First-principles data

Within PBEsol+D3, InAlPBi (P3m1) is found to have a unit cell volume (Z = 1) of 113.4 Å³.
Within r²SCAN+U, beryllium chromate (F$\bar{4}$3m) is found to have a unit cell volume (Z = 4) of 419.8 Å³.
Within r2SCAN, TaCo2 (I4/mmm) is found to have a unit cell volume of 79.92 Å³ and a number of formula units Z of 2.
Within r2SCAN, Sc$_{3}$Zr (P4/mmm) is found to have a unit cell volume (4 atoms) of 97.59 Å³.
Within PET-MAD-S 1.6 (machine-learned potential), B2AsSb (P3m1) is found to have a unit cell volume of 63.49 Å³, a number of atoms in the cell of 4 and a volume per atom of 15.87 Å³.
Within PET-OMat-S (machine-learned potential), SnTe$_{3}$ (P4/mmm) is found to have a unit cell volume of 133.3 Å³, a number of formula units Z of 1 and a volume per atom of 33.33 Å³.
Within r2SCAN, KTiCl$_{3}$ (P6$_{3}$/mmc) is found to have a unit cell volume of 255.4 Å³ and a number of formula units Z of 2.
Within r²SCAN+rVV10, Cs2LiGdAt6 (Fm-3m) is found to have a unit cell volume (Z = 4) of 1829 Å³ and a volume per atom of 45.72 Å³.
Hf4RhAu (P4/mmm) was studied in r²SCAN+SOC, where its unit cell volume (Z = 1) equals 116.4 Å³.
KLaTi$_{2}$O$_{6}$ (I$\bar{4}$2m) was studied in r²SCAN+rVV10, where its unit cell volume equals 235.6 Å³, its number of formula units Z equals 2 and its volume per atom equals 11.78 Å³.
Within SevenNet-l3i5 (machine-learned potential), BaSrPtGe (R3m) is found to have a unit cell volume (hexagonal axes, 12 atoms) of 444.4 Å³ and a volume per atom of 37.03 Å³.
Within rev-vdW-DF2, Sn$_{2}$BiTaO$_{6}$ (Pmm2) is found to have a unit cell volume of 165.7 Å³ and a number of atoms in the cell of 10.
SrAgSb (P6$_{3}$/mmc) was studied in PBE, where its unit cell volume (6 atoms) equals 174.5 Å³.
Within HSE06, KMgP (P4/nmm) is found to have a unit cell volume of 149.6 Å³ and a number of atoms in the cell of 6.
AcZnPO (P4/nmm) was studied in r2SCAN, where its unit cell volume (Z = 2) equals 155.6 Å³ and its volume per atom equals 19.45 Å³.
Within PBEsol, Ni$_{6}$Si$_{2}$Ge (P$\bar{6}$) is found to have a unit cell volume (9 atoms) of 99.02 Å³.